Calculated properties

Q: What does DFT (r2SCAN) give for ScCuSi (Pnma, orthorhombic)?
A: The net spin moment is 0.00 μB per atom.

Q: What does DFT (r2SCAN) give for Na4MoO4 (Cmcm, orthorhombic)?
A: The E_f is -1.74 eV per atom.

Q: What does hybrid DFT (HSE06) give for S on the Cd site in ordered Mg0.2Cd0.8S (R3m, rhombohedral) (Wyckoff position 3a (0, 0, 0.4))?
A: The transition level ε(2+/1+) measured from the VBM is 0.07 eV, the transition level ε(2+/1+) measured down from the CBM is 2.31 eV, the transition level ε(1+/0) measured from the VBM is 0.65 eV, the transition level ε(1+/0) measured down from the CBM is 1.74 eV, the transition level ε(0/2-) measured from the VBM is 1.68 eV and the transition level ε(0/2-) measured down from the CBM is 0.71 eV.

Q: What does hybrid DFT (HSE06) give for Ag2HgSnTe2Se2 (Fmm2)?
A: The calculated bandgap energy is 0.15 eV.

Task: estimate the DFT (r2SCAN) result for K3Hg4F12 (Im-3, cubic).
Answer: volume-normalised absorption cross-section of a small spherical particle in water over 400–700 nm 1.6 μm²/μm³ and volume-normalised absorption cross-section of a small spherical particle in water over 700–1350 nm 3.8 μm²/μm³

Task: estimate the r²SCAN+rVV10 result for Cs2Zn3GeP4 (C222, orthorhombic).
Answer: energy above the convex hull 9 meV per atom, cohesive energy 2.92 eV per atom and ρ_calc 4.60 g/cm³

Task: estimate the r²SCAN with spin–orbit coupling result for conduction electrons in Cu2GeS3 (Imm2, orthorhombic) (remark: The undoped crystal's own electrons and holes change the coefficient by 10 μV/K or more up to 10¹⁹ per cm³ at 300 K, up to 10²⁰ at 600 K and up to 10²⁰ at 900 K, and the second set's often at heavier doping and lower temperature too. Those values hang on the overlap, and on giving electrons and holes the same relaxation time. r2SCAN can close a real gap. HSE06 gives these bands a gap of 0.65 eV).
Answer: S at carrier concentration 1e+18 cm⁻³ and T = 600 K -40 uV/K, S at carrier concentration 1e+19 cm⁻³ and T = 600 K -47 uV/K, S at carrier concentration 1e+20 cm⁻³ and T = 600 K -99 uV/K and S at carrier concentration 1e+21 cm⁻³ and T = 600 K -60 uV/K

Task: estimate the DFT (r2SCAN) result for Al3C2N (P3m1, trigonal).
Answer: net spin moment 0.00 μB per atom

Task: estimate the r²SCAN+U result for α-Co2P2O7 (P21/c, monoclinic).
Answer: shear modulus 55.6 GPa, E-modulus 146 GPa, Poisson's ratio σ 0.31, ρ_calc 3.98 g/cm³, bulk modulus B 129 GPa and Ranganathan–Ostoja-Starzewski anisotropy index 0.41

Task: estimate the r²SCAN+rVV10 result for ordered RbYTe0.5Se1.5 (P3m1, trigonal).
Answer: main component Vzz of the EFG tensor at Te 3.24 ×10²¹ V/m² and Te quadrupolar asymmetry parameter ηQ 0.00

Task: estimate the DFT (r2SCAN) result for Tl4MnIn3S8 (R-3m).
Answer: volume per atom 23.5 Å³ per atom

Q: What does DFT (r2SCAN) give for SiO2 (P21, monoclinic)?
A: The compression modulus is 59 GPa.
In the lab, SiO2 (amorphous) shows a bulk modulus of 36.9 GPa.

Q: What does DFT (r2SCAN) give for WNi3 (Pmmn, orthorhombic)?
A: The average atomic basin volume of tungsten from Bader analysis is 13.4 Å3 and the average atomic basin volume of nickel from Bader analysis is 10.9 Å3.

Task: estimate the hybrid DFT (HSE06) result for BaIrRhC2 (I-4m2, tetragonal) (at the lattice parameters of BaIrRhB2).
Answer: calculated bandgap energy 0.00 eV

Task: estimate the DFT (r2SCAN) result for the LaPtGa2Al(112) surface (Imm2, orthorhombic) (outermost layer Pt, subsurface LaGaAl).
Answer: electron work function 3.90 eV

Task: estimate the r²SCAN+U result for NaNiZr2F11 (C2/m, monoclinic).
Answer: shortest Zr–F bond length 1.95 Å, shortest Ni–F bond length 2.00 Å and shortest Na–F bond length 2.19 Å

Task: estimate the hybrid DFT (HSE06) result for a Mg vacancy defect in AgMgGaSe3 (Cm, monoclinic) (remark: further charges may be stable).
Answer: transition level ε(1-/2-) measured from the VBM 0.47 eV and transition level ε(1-/2-) measured down from the CBM 0.83 eV

Task: estimate the r²SCAN-L result for Ti2MoGe2Si4 (C222).
Answer: calculated bandgap energy 0.00 eV

Q: What does r²SCAN with spin–orbit coupling give for conduction electrons in Cd2OS (I-42d, tetragonal) (remark: The undoped crystal's own electrons and holes change the coefficient by 10 μV/K or more up to 10¹⁸ per cm³ at 900 K, and the second set's often at heavier doping and lower temperature too. Those values hang on the gap, and on giving electrons and holes the same relaxation time. r2SCAN usually makes a gap too narrow. HSE06 gives these bands a gap of 1.33 eV)?
A: The S at carrier concentration 1e+18 cm⁻³ and T = 900 K is -314 uV/K, the S at carrier concentration 1e+19 cm⁻³ and T = 900 K is -190 uV/K and the S at carrier concentration 1e+20 cm⁻³ and T = 900 K is -71 uV/K.

Q: What does DFT (r2SCAN) give for Li2CaZrF8 (I-4)?
A: The E_f is -3.85 eV per atom.

Q: What does hybrid DFT (HSE06) give for Nb4MoIr3 (I4/mmm, tetragonal)?
A: The calculated bandgap energy is 0.00 eV.

Task: estimate the DFT (r2SCAN) result for Nb14MoRu (Cmmm, orthorhombic).
Answer: spectral width of the hyperbolic regime 0.00 eV and mean imaginary part of the interband dielectric function from 800 to 2500 nm 43

Task: estimate the DFT (PBEsol) result for CdCuGe2P4 (I-4, tetragonal).
Answer: volume per atom 20.2 Å³ per atom

Task: estimate the DFT (r2SCAN) result for TlBe2F5 (C2/c).
Answer: average Tl Bader charge 0.92 e, average Be Bader charge 1.78 e and average F Bader charge -0.90 e